Simulation summary

| compound | space group | theory | remark | magnetic moment [μB per formula unit] |
|---|---|---|---|---|
| W4IrMg3O16 | P2/c, #13 | r2SCAN+U | - | 1.00 |
| ScNi2 | Fd-3m | vdW-DF3-opt2 | - | 0.00 |
| GaCu3Hf2 | R-3m, #166 | r²SCAN | another spin order may be lower | 2.05 |
| OsNiSrO6 | P312, #149 | r2SCAN+U | the magnetic order is undecided | 2.00 |
| RuCoNi2Al5 | Pmm2 | GGA-PBE | another spin order may be lower | 2.14 |
| PbZrO3 | R3c | r²SCAN | - | 0.00 |
| Ni2CoCu | F-43m, #216 | AM05 | another spin order may be lower | 2.57 |
| MnMg3Te4 | Amm2, #38 | r2SCAN+rVV10 | - | 0.00 |
| Mn2NaAsTe | P4mm, #99 | HSE | - | 0.00 |
| AgZn2O4B | P21/c, #14 | r2SCAN+rVV10 | - | 0.00 |
| TaHfBaKO6 | P4/nmm, #129 | r²SCAN | - | 0.00 |
| Ca3Fe2O5 | Immm | GGA-PBEsol | doubtful: two programs disagree under PBEsol; another spin order may be lower | 4.77 |
| Bi5TiDy3 | P63/mcm, #193 | r2SCAN+rVV10 | 4f moments left out | 0.00 |
| Ti2NaN3 | P-3m1, #164 | GGA-PBEsol | - | 0.00 |
| PbMnIn2Te4 | I-42m, #121 | HSE03 | - | 0.00 |
| Ba2SnSe2S2 | Ama2 | r2SCAN+rVV10 | - | 0.00 |
| LiCrF5 | C2/c | r2SCAN+U | - | 0.00 |
| AlGaMn2 | P4/mmm, #123 | GGA-PBEsol | other calculations of this phase find no net moment | 3.65 |
| Mn5LiI12 | C2/m, #12 | r2SCAN+U+rVV10 | - | 24.00 |
| Si3As2O9 | I-43m, #217 | r2SCAN+rVV10 | - | 0.00 |
| Ga2CuRh3 | P-3m1, #164 | r²SCAN | - | 0.00 |
| VCo3 | P63/mmc | r2SCAN+D3 | - | 1.9 |
| CrS | Fm-3m | r²SCAN | - | 0.00 |
| ZnPd3Fe2 | P4/mmm, #123 | HSE | another spin order may be lower | 7.34 |